First-principles data

r²SCAN gives monoclinic La6Sc2Mg (C2/m, No. 12) a conventional cell volume (Z = 2) of 589.7 Å³. PET-OMAD-S (machine-learned potential) gives monoclinic Ca2WO3F4 (Cc, No. 9) a volume of the conventional unit cell (40 atoms) of 589.0 Å³ and a volume per atom of 14.73 Å³. PBEsol gives In3P2As (I-4m2) a unit cell volume of 315.1 Å³, a number of atoms in the cell of 12 and a volume per atom of 26.26 Å³. PBEsol gives HfMo5Ge2 (P-4m2) a volume of the conventional unit cell of 122.8 Å³ and a number of formula units Z of 1.